cubic ZrN(100) on a cubic MnO(100) substrate; r2SCAN+rVV10 (remark: this method failed a lab check: work of separation); work of separation 2.57 J m⁻²
orthorhombic PdS2 in Pbca, hole carriers; r2SCAN with spin–orbit coupling (remark: The undoped crystal's own electrons and holes change the coefficient by 10 μV/K or more up to 10¹⁹ per cm³ at 300 K, up to 10²⁰ at 600 K and up to 10²⁰ at 900 K, and the second set's often at heavier doping and lower temperature too. Those values, of which some even have their sign reversed, hang on the gap, and on giving electrons and holes the same relaxation time. r2SCAN usually makes a gap too narrow. HSE06 gives these bands a gap of 0.86 eV); maximum PF/τ at 300 K 5.6 ×10¹⁰ W/(m K² s); maximum PF/τ at 600 K 13 ×10¹⁰ W/(m K² s); maximum PF/τ at 900 K 21 ×10¹⁰ W/(m K² s)
monoclinic AuGaS2 in Cc, gallium-site magnesium; HSE06; charge-state transition level (0/-) referenced to the VBM 0.07 eV; charge-state transition level (0/-) under the CBM 2.07 eV
monoclinic K3Sb2 in C2/c; r2SCAN+rVV10; nearest-neighbour Sb–Sb distance 2.79 Å; d_NN(K–Sb) 3.52 Å; nearest-neighbour K–K distance 3.65 Å
tetragonal LaScGe in I4/mmm, neutral vacant germanium site, Ge-rich limit; r2SCAN; E_form 3.46 eV
orthorhombic Bi2SiO5(100) on a tetragonal AlGaAs2(112) [zincblende (110)] substrate; r2SCAN+rVV10; work of separation 1.76 J m⁻²; shortest distance across the interface 1.82 Å
cubic Cs4CdGa12Sb6P4 in I-43m; HSE06; computed minimum direct band gap 1.45 eV
orthorhombic NaBaAlS3 in Pnma; r2SCAN; r2SCAN E_g w/o SOC 3.10 eV
D019 Fe3Ga in P6_3/mmc, [0001] axis strained uniaxially by +1.6%; r2SCAN+SOC; net spin moment 1.81 μ_B/atom
orthorhombic Ag5Zn2Sn in Immm; r2SCAN; bare conduction-electron plasma energy E_p 7.30 eV; minimum unscreened plasma energy over polarizations 6.74 eV; lowest plasmon frequency 8.45 eV; negative of the ratio of the real to the imaginary part of the permittivity at 633 nm 1.3; solar energy absorption of an opaque layer 19 %; daylight transmission at 10 nm thickness 24 %
scheelite SrWO4 in I41/a, temperature: 900, carriers: electrons, doping: 19; r2SCAN+U; ratio of the maximum n-type power factor along the best axis to the worst-axis power factor at the same carrier concentration (AMSET, 900 K) 3.0; peak n-type ZT at 900 K with an assumed lattice thermal conductivity 0.10; deformation potential constant E_1 for electrons 0.9 eV; ε_∞ (AMSET input) 3.3; AMSET input static dielectric constant ε_0 8.7
orthorhombic Sr4CoTaO8 in Cmmm; r2SCAN+U shifted to the HSE06 gap; long-wavelength refractive index 2.01; electronic dielectric constant 4.06; index of refraction n for 589 nm light 2.06; birefringence in the long-wavelength limit 0.029; birefringence at 589 nm 0.037; Abbe number 30
tetragonal Y2Pt4Al3Si in P-4m2; r2SCAN; CIE 1976 lightness 77; a* value 5; b* 7; chroma (C*_ab) 9
monoclinic Sr12Bi5P2 in C2/m; r2SCAN+rVV10; d_NN(Sr–P) 2.97 Å; d_NN(Sr–Bi) 3.31 Å
monoclinic KCr3O8 in C2/m; r2SCAN+U (remark: without LO-TO splitting); maximum zone-center phonon frequency (no LO-TO splitting) 1034 1/cm
monoclinic Pb2O3 in P2_1/c; r2SCAN; electronic contribution to the dielectric constant from r2SCAN 6.52